Calculated properties

crystal, symmetry, theory, result
NbV3Mo6, P-1, r2SCAN, V–Mo nearest-neighbor distance 2.58 Å; nearest-neighbour spacing d(Mo–Mo) 2.64 Å; Nb–V nearest-neighbor distance 2.71 Å
MnLaPN, P4/nmm, r2SCAN, P–N nearest-neighbor distance 1.73 Å; Mn–P nearest-neighbor distance 2.30 Å; La–N nearest-neighbor distance 2.52 Å
C11H4Cl2F3N5O3S4, P-1, r2SCAN+rVV10, C–S nearest-neighbor distance 1.70 Å; C–Cl nearest-neighbor distance 1.71 Å
PuNiAsN, P4/nmm, r2SCAN, Pu–N nearest-neighbor distance 2.25 Å; Ni–As nearest-neighbor distance 2.32 Å
RhCdAgCl6, P-31c, r2SCAN, Rh–Cl nearest-neighbor distance 2.36 Å; Cd–Cl nearest-neighbor distance 2.63 Å; Ag–Cl nearest-neighbor distance 2.75 Å
InAu2LaSi, P4/nmm, r2SCAN, Au–Si nearest-neighbor distance 2.41 Å; Au–In nearest-neighbor distance 2.82 Å; La–Si nearest-neighbor distance 3.33 Å
K2AgCuCl4, Imma, r2SCAN+rVV10, Cu–Cl nearest-neighbor distance 2.17 Å; Ag–Cl nearest-neighbor distance 2.43 Å; K–Cl nearest-neighbor distance 2.94 Å
NaN4H12B, Cc, r2SCAN, N–H nearest-neighbor distance 1.02 Å; B–H nearest-neighbor distance 1.22 Å; Na–H nearest-neighbor distance 2.37 Å
MnTmGe, P-62m, r2SCAN, Mn–Ge nearest-neighbor distance 2.63 Å; Tm–Ge nearest-neighbor distance 2.89 Å
C6H9N15O4, P-1, r2SCAN+rVV10, H–N nearest-neighbor distance 1.01 Å; O–N nearest-neighbor distance 1.23 Å; nearest-neighbour spacing d(N–N) 1.29 Å; C–N nearest-neighbor distance 1.31 Å
Na2Y(CO3)F3, Pbca, r2SCAN, C–O nearest-neighbor distance 1.26 Å; Na–F nearest-neighbor distance 2.19 Å; Na–O nearest-neighbor distance 2.23 Å; Y–F nearest-neighbor distance 2.29 Å
AcRh2Al5, Immm, r2SCAN, Rh–Al nearest-neighbor distance 2.36 Å; Ac–Rh nearest-neighbor distance 3.36 Å
Al3W4Zr2C3, C2/c, r2SCAN, W–C nearest-neighbor distance 2.06 Å; Zr–C nearest-neighbor distance 2.36 Å; nearest-neighbour spacing d(Al–Al) 2.69 Å
Sn2AuCo, P-3m1, r2SCAN, Co–Sn nearest-neighbor distance 2.61 Å; Co–Au nearest-neighbor distance 2.68 Å
BiSn2In6, C2/c, r2SCAN, nearest-neighbour spacing d(In–In) 2.98 Å; In–Sn nearest-neighbor distance 3.04 Å; In–Bi nearest-neighbor distance 3.15 Å
Ag3GeCl2F6, C2/m, r2SCAN, Ge–F nearest-neighbor distance 1.79 Å; Ag–F nearest-neighbor distance 2.45 Å; Ag–Cl nearest-neighbor distance 2.46 Å
Tl2PbTa2O7, I4/mmm, r2SCAN, Ta–O nearest-neighbor distance 1.86 Å; Pb–O nearest-neighbor distance 2.79 Å; Tl–O nearest-neighbor distance 2.86 Å
BaLaS2, R-3m, r2SCAN+rVV10, La–S nearest-neighbor distance 2.95 Å; Ba–S nearest-neighbor distance 3.15 Å
GaAg3, Pmmn, r2SCAN, nearest-neighbour spacing d(Ag–Ag) 2.85 Å; Ag–Ga nearest-neighbor distance 2.85 Å
WZnMg2O6, R3, r2SCAN, W–O nearest-neighbor distance 1.85 Å; Zn–O nearest-neighbor distance 1.94 Å; Mg–O nearest-neighbor distance 2.01 Å
Cu3Sc, Pm-3n, r2SCAN, nearest-neighbour spacing d(Cu–Cu) 2.40 Å; Sc–Cu nearest-neighbor distance 2.68 Å
IrNi14Co, Amm2, r2SCAN, nearest-neighbour spacing d(Ni–Ni) 2.45 Å; Co–Ni nearest-neighbor distance 2.47 Å; Co–Ir nearest-neighbor distance 2.48 Å
FeCaTl2Cl6, P21/c, r2SCAN+U+rVV10, Fe–Cl nearest-neighbor distance 2.45 Å; Ca–Cl nearest-neighbor distance 2.68 Å; Tl–Cl nearest-neighbor distance 3.20 Å
CuRh9Nb2, P4/mmm, r2SCAN, Nb–Rh nearest-neighbor distance 2.68 Å; Rh–Cu nearest-neighbor distance 2.69 Å; nearest-neighbour spacing d(Rh–Rh) 2.69 Å